formula	space group	method	remark	result
pyrite-type lead dioxide	Pa3̄	AM05	-	cell volume 156.0 Å³; number of formula units Z 4
strontium peroxide	Pa3̄	PET-OMat-S (machine-learned potential)	-	volume of the conventional unit cell (Z = 4) 196.5 Å³
F3 N1 O4 Sn3	R3	r2SCAN	doubtful: two programs disagree under PBEsol	cell volume V (hexagonal axes) 576.2 Å³; number of formula units Z 3
Ag2 Ca1 P2 Sr1	P3̄m1	PET-MAD-S 1.6 (machine-learned potential)	-	unit cell volume (6 atoms) 132.3 Å³
Fe1 Ir1 Nb2	P4/mmm	MACE-MPA-0 (machine-learned potential)	-	volume of the unit cell 62.05 Å³; number of atoms in the cell 4
CrSi2O5	C2/m	r²SCAN+U	-	volume of the conventional unit cell (32 atoms) 480.0 Å³
Cd2 Se1 Te1	P3m1	MACE-MPA-0 (machine-learned potential)	-	unit cell volume (4 atoms) 134.0 Å³
Zr6IrTeSe	P-62c	PET-OMat-S (machine-learned potential)	-	volume of the unit cell 380.0 Å³; number of atoms in the cell 18
Al9 In3 Rh4	P1	PBEsol	-	unit cell volume (16 atoms) 269.4 Å³
Al3 As4 In1	P4̄3m	MACE-MPA-0+D3(BJ) (machine-learned potential)	-	volume of the conventional unit cell 192.3 Å³; number of atoms in the cell 8; volume per atom 24.04 Å³
Ag2 Te3	Fdd2	PET-OMAD-S (machine-learned potential)	-	unit cell volume 1154 Å³; number of formula units Z 8
C₅H₅FIN	P2₁/m	r²SCAN+D4	-	cell volume 357.3 Å³; number of formula units Z 2